{"compound": "AlNi14Cr", "space_group": "P4/mmm", "method": "r2SCAN", "energy above hull (E_hull) [meV atom⁻¹]": 21, "atomisation energy per atom [eV atom⁻¹]": 4.60, "density of states at the Fermi level [per eV per atom]": 0.95, "γ_bare [mJ/(mol K²)]": 36.0, "ρ_calc [g/cm^3]": 8.67}
{"compound": "ZnNi4La2P3", "space_group": "P-4m2", "method": "r2SCAN", "energy above hull (E_hull) [meV atom⁻¹]": 58, "atomisation energy per atom [eV atom⁻¹]": 4.75, "density of states at the Fermi level [per eV per atom]": 0.56, "γ_bare [mJ/(mol K²)]": 13.1, "ρ_calc [g/cm^3]": 7.16}
{"compound": "AuAg2Ge", "space_group": "C2/c", "method": "r2SCAN", "energy above hull (E_hull) [meV atom⁻¹]": 137, "atomisation energy per atom [eV atom⁻¹]": 3.17, "density of states at the Fermi level [per eV per atom]": 0.30, "γ_bare [mJ/(mol K²)]": 2.84, "ρ_calc [g/cm^3]": 11.25, "E_form (SOC) [eV atom⁻¹]": 0.085}
{"compound": "Hg2B2F7", "space_group": "P-1", "method": "r2SCAN+rVV10", "energy above hull (E_hull) [meV atom⁻¹]": 14, "atomisation energy per atom [eV atom⁻¹]": 4.32, "density of states at the Fermi level [per eV per atom]": 0.04, "γ_bare [mJ/(mol K²)]": 0.9, "ρ_calc [g/cm^3]": 5.72, "E_form (SOC) [eV atom⁻¹]": -2.468}
{"compound": "L12 Ru3Nb", "space_group": "Pm-3m", "method": "r2SCAN", "energy above hull (E_hull) [meV atom⁻¹]": 46, "atomisation energy per atom [eV atom⁻¹]": 6.48, "density of states at the Fermi level [per eV per atom]": 1.03, "γ_bare [mJ/(mol K²)]": 9.68, "ρ_calc [g/cm^3]": 11.33}
{"compound": "Ga3Ag2La3", "space_group": "Cmcm", "method": "r2SCAN", "energy above hull (E_hull) [meV atom⁻¹]": 37, "atomisation energy per atom [eV atom⁻¹]": 3.82, "density of states at the Fermi level [per eV per atom]": 0.69, "γ_bare [mJ/(mol K²)]": 13.04, "ρ_calc [g/cm^3]": 7.02}
{"compound": "Sr3Pt7In2", "space_group": "R-3m", "method": "r2SCAN", "energy above hull (E_hull) [meV atom⁻¹]": 37, "atomisation energy per atom [eV atom⁻¹]": 4.99, "density of states at the Fermi level [per eV per atom]": 0.47, "γ_bare [mJ/(mol K²)]": 13.3, "ρ_calc [g/cm^3]": 12.58, "E_form (SOC) [eV atom⁻¹]": -0.794}
{"compound": "Y3In11", "space_group": "Immm", "method": "r2SCAN", "energy above hull (E_hull) [meV atom⁻¹]": 157, "atomisation energy per atom [eV atom⁻¹]": 3.06, "density of states at the Fermi level [per eV per atom]": 0.45, "γ_bare [mJ/(mol K²)]": 14.8, "ρ_calc [g/cm^3]": 7.01}
{"compound": "YZrZn", "space_group": "Cmcm", "method": "r2SCAN", "energy above hull (E_hull) [meV atom⁻¹]": 47, "atomisation energy per atom [eV atom⁻¹]": 3.97, "density of states at the Fermi level [per eV per atom]": 0.81, "γ_bare [mJ/(mol K²)]": 5.70, "ρ_calc [g/cm^3]": 5.99}
{"compound": "Cu7Rh3", "space_group": "C2/m", "method": "r2SCAN", "energy above hull (E_hull) [meV atom⁻¹]": 55, "atomisation energy per atom [eV atom⁻¹]": 4.30, "density of states at the Fermi level [per eV per atom]": 0.94, "γ_bare [mJ/(mol K²)]": 22.1, "ρ_calc [g/cm^3]": 10.2}
{"compound": "BaPdSnBi", "space_group": "Cmcm", "method": "r2SCAN+rVV10", "energy above hull (E_hull) [meV atom⁻¹]": 21, "atomisation energy per atom [eV atom⁻¹]": 3.97, "density of states at the Fermi level [per eV per atom]": 0.37, "γ_bare [mJ/(mol K²)]": 3.52, "ρ_calc [g/cm^3]": 8.18, "E_form (SOC) [eV atom⁻¹]": -0.799}
{"compound": "Al3Au4", "space_group": "I4/mmm", "method": "r2SCAN", "energy above hull (E_hull) [meV atom⁻¹]": 21, "atomisation energy per atom [eV atom⁻¹]": 3.85, "density of states at the Fermi level [per eV per atom]": 0.14, "γ_bare [mJ/(mol K²)]": 2.38, "ρ_calc [g/cm^3]": 12.49, "E_form (SOC) [eV atom⁻¹]": -0.381}